DFT results

Compound  Space group  Case  Functional  Remark  Result
monoclinic Hg<sub>5</sub>ZnS<sub>5</sub>Te  Cm  -  HSE06 hybrid DFT  -  calculated band-gap energy 0.7 eV
AgCu2GeF8  P-1  -  r2SCAN+U  -  enthalpy of formation -2.0 eV atom⁻¹
CdSnO2  I-42d  -  MACE-MPA-0 (machine-learned potential)  without LO-TO splitting  highest Γ-point phonon frequency 312 cm-1
hexagonal BaAs<sub>2</sub>O<sub>6</sub>  P6<sub>3</sub>/mcm  T = 600 K  r2SCAN meta-GGA  -  frequency at 50% cumulative lattice thermal conductivity for 100 nm grains 108 cm-1; frequency at 90% cumulative lattice thermal conductivity for 100 nm grains 367 cm-1
orthorhombic Zr<sub>2</sub>Cu<sub>2</sub>Sn  Cmmm  -  r2SCAN meta-GGA  -  reflectance at a wavelength of 450 nm 51 %; reflectance at a wavelength of 550 nm 51 %; reflectance at a wavelength of 633 nm 54 %; reflectance at a wavelength of 650 nm 54 %
ScPd2In4  P4/mmm  (100) surface, ending in ScPdIn2 over PdIn2  r2SCAN meta-GGA  -  work function Φ 4.1 eV
monoclinic Pb<sub>2</sub>BiTaO<sub>6</sub>  C2/m  -  rev-vdW-DF2  -  volume 15 Å^3/atom
monoclinic Mn<sub>2</sub>IrBr<sub>8</sub>  C2/m  -  HSE06 hybrid DFT  -  calculated band-gap energy 0.4 eV
orthorhombic ScW<sub>2</sub>B<sub>4</sub>  Immm  -  DFT (PBEsol)  -  Debye temperature Θ<sub>D</sub> from the average sound velocity 715.5 K
cubic Rb<sub>2</sub>CdPuO<sub>6</sub>  Fm-3m  -  r2SCAN meta-GGA  -  zz component of the Rb electric-field-gradient tensor in its principal axis system 0.00 ×10²¹ V/m²; zz component of the Cd electric-field-gradient tensor in its principal axis system 0.00 ×10²¹ V/m²; zz component of the Pu electric-field-gradient tensor in its principal axis system 0.00 ×10²¹ V/m²; zz component of the O electric-field-gradient tensor in its principal axis system 8.68 ×10²¹ V/m²; EFG asymmetry parameter η at the O site 0.00; magnitude of e²qQ/h at the O site 5.37 MHz
YAG (Y<sub>3</sub>Al<sub>5</sub>O<sub>12</sub>)  -  Al vacancy, position 24d, fractional coordinates 0.38, 0, 0.25, growth limit with the lowest E<sub>form</sub> for this defect  r2SCAN with HSE06 band edges  -  formation energy for E<sub>F</sub> in the middle of the band gap 3.21 eV
Cs2Hg2UCl6  #12  -  r2SCAN+rVV10  -  energy above the convex hull 137 meV atom⁻¹; cohesion energy 3.35 eV atom⁻¹; calculated density 4.94 g/cm³; heat of formation with spin-orbit effects included -1.792 eV atom⁻¹
cubic Sc<sub>2</sub>InS<sub>4</sub>  Fd-3m  neutral S vacancy, S-rich limit  r2SCAN meta-GGA  -  defect formation enthalpy ΔH<sub>f</sub> 2.8 eV
tetragonal PaAs<sub>2</sub>  P4/nmm  -  r2SCAN meta-GGA  -  occupied As 4p band center relative to the Fermi level -3.06 eV
orthorhombic Ni<sub>3</sub>CuZn<sub>4</sub>(001) slab  Pmm2  ISPIN = 1  r2SCAN meta-GGA  -  surface energy σ 1.4 J/m^2
triclinic C<sub>16</sub>H<sub>14</sub>F<sub>3</sub>N<sub>3</sub>O<sub>3</sub>  P-1  -  r2SCAN+rVV10  -  calculated band-gap energy 3.0 eV
La2FeGaO6  P21/c  at 600 K  r2SCAN+U  -  a-axis lattice thermal conductivity 2.9 W/mK; lattice thermal conductivity along the b axis 2.5 W/mK; phonon thermal conductivity parallel to c 2.6 W/mK
YScO3  Imma  Sc 2p3/2 core level  HSE06 hybrid DFT  -  VBM-referenced binding energy (BE) 397.78 eV
2H-MoS<sub>2</sub>  P6<sub>3</sub>/mmc  complex of a Mo vacancy and a N-on-S substitution  HSE06 hybrid DFT  N_S–v_Mo can rearrange into a lower defect; another spin is within 0.1 eV  total magnetization for charge state q = 0 1 μB
tetragonal Ni<sub>3</sub>Fe(110) slab  P4/mmm  slab thickness = 5.2 Å  PET-OMat-S (machine-learned potential)  -  surface energy σ 2.4 J/m^2
hexagonal Zr<sub>3</sub>Ta<sub>3</sub>FeGa<sub>2</sub>  P-62m  -  r2SCAN meta-GGA  -  shear modulus 80.2 GPa; Young's modulus 205 GPa; Poisson ratio 0.28; calculated density 10.3 g/cm³; bulk modulus under hydrostatic loading 152 GPa; A^U 0.42
hexagonal Hg<sub>2</sub>Tl<sub>6</sub>Sb  P-62m  antimony-121 Mössbauer spectra  r2SCAN meta-GGA  -  Sb Mössbauer shift δ (w.r.t. InSb) -1.43 mm/s; Sb quadrupole coupling constant 2.06 mm/s; zz component of the Sb electric-field-gradient tensor in its principal axis system -4.71 ×10²¹ V/m²; EFG asymmetry parameter η at the Sb site 0.00
rhombohedral Lu<sub>3</sub>YO<sub>6</sub>  R-3  -  r2SCAN meta-GGA  -  orientationally averaged effective hole mass (harmonic average) 1.651 m_e
rhombohedral NbVC<sub>2</sub>  R-3m  double counting: fixed, bands: pbesol, kelvin: 600  PBEsol+DMFT at 600 K with a fixed double counting  -  magnetic-ion character at the poorer band edge in DMFT, set to 0 if gapless or if a wide band determines the gap 0.00 %